Calculated properties

Crystal  Space group  Theory  Conventional cell volume (Z = 1) [Å³]
orthorhombic Ba₂BiTaO₆  No. 25  PET-OMAD-S (machine-learned potential)  174.4